Calculated properties

formula & symmetry & system & method & remark & result \\
\hline
Sc$_{6}$Co$_{2}$Rh intermetallic & Immm & - & DFT-r2SCAN & - & modulus of rigidity (G) 35.3 GPa; Young's modulus of elasticity 93.2 GPa; Poisson's ratio ν 0.32; ρ$_{calc}$ 4.82 g/cm^3; bulk modulus (K) 86.7 GPa; A^U 0.12 \\
ZnPd$_{2}$In intermetallic & P6$_{3}$/mmc & - & RPA@r2SCAN & doubtful: it includes the strain energy of another functional's geometry & formation energy -0.4 eV atom⁻¹ \\
ZrNbP & Pnma & - & DFT-r2SCAN & - & reflectance at a wavelength of 450 nm 51 %; reflectance at a wavelength of 550 nm 55 %; reflectance at a wavelength of 633 nm 55 %; reflectance at a wavelength of 650 nm 55 % \\
Ca6 N1 P3 & R-3 & - & r2SCAN+rVV10 & - & m$_{e}$* (∥ ab) 0.33 mₑ; electron effective mass along the c axis 0.31 mₑ \\
C1 Ga3 Ge1 N3 & Pm & under 3 GPa & DFT-r2SCAN & - & lowest optical-branch frequency at the BZ center (negative for an imaginary mode) 142.8 1/cm; direction-averaged optical dielectric constant 5.853; directionally averaged long-wavelength refractive index 2.419 \\
tantalum niobium carbide (TaNbC) & P3m1 & (11-20)-oriented surface, thickness t = 7.8 Å & DFT-PBEsol & - & surface energy 3.5 J m-2 \\
B2 Ba1 O6 Sn1 & R-3 & - & DFT-HSE06 & - & lattice thermal conductivity (LTC) along the highest-LTC direction, HSE06-BTE, 300 K 5.56 W/m-K \\
orthorhombic RuB$_{2}$(100)/trigonal SrZn$_{2}$As$_{2}$(0001) interface, lattice match 2 & - & - & r2SCAN+rVV10 & - & minimum atom–atom distance between film and substrate 2.19 angstrom; interface dipole potential 1.12 eV \\
indium aluminum nitride (InAlN$_{2}$) & Pna2$_{1}$ & - & DFT-r2SCAN & - & formation energy -0.9 eV atom⁻¹ \\
calcium lanthanum ruthenium silicide (CaLaRu$_{2}$Si$_{4}$) & Pm & - & DFT-r2SCAN & - & ⟨ε$_{2}$^inter⟩ (800–2500 nm) 25 \\
SrRh2GeP & I4mm & - & DFT-r2SCAN & - & g(E$_{F}$) 0.39 per eV per atom \\
vanadium oxide (V$_{5}$O$_{8}$) & Cc & - & r2SCAN+U & - & ρ$_{calc}$ 4.60 g/cm^3; ΔE vs. competing phases 32 meV per atom \\
amorphous Si$_{76}$H$_{24}$ (mass density 2.240 g cm⁻³) & - & - & r2SCAN+rVV10 & a learned potential made the glass & glass-limit thermal conductivity at 300 K from Cahill's formula 1.1 W/m-K; glass-limit thermal conductivity from Cahill's formula for T ≫ Θ$_{D}$ 1.3 W/m-K; speed of sound (longitudinal) 7.15 km s⁻¹; S-wave velocity 3.98 km s⁻¹ \\
silver cadmium aluminum telluride (AgCd$_{2}$AlTe$_{4}$) & I-42m & vacancy on the aluminum sublattice ($\mathrm{V_{Al}}$) & r2SCAN+rVV10 with HSE06 band edges & - & E$_{ZPL}$ (electron capture, initial charge 0) 1.14 eV; structural relaxation energy after a defect of charge 0 captures an electron 1.10 eV; average phonon energy ⟨ħω⟩ for electron trapping at a defect of charge 0 12 meV; lower bound to the Huang-Rhys S factor for electron capture at a centre in charge state 0 91.7; classical nonradiative multiphonon (NMP) barrier for electron capture in charge state 0 0.00 eV \\
B2 O6 U1 Yb1 & R-3 & - & r2SCAN+U & - & lightness (L*) 39; CIELAB a* 0.00; color parameter b* -2; C*$_{ab}$ 2 \\
Hf3S2Se3Te & Cm & neutral Te-on-Se antisite (site 1 of 3), 27-atom cell & HSE06+D3(BJ) & - & calculated maximum gap around the Fermi energy 0.604 eV; calculated highest occupied to lowest unoccupied eigenvalue gap 0.604 eV \\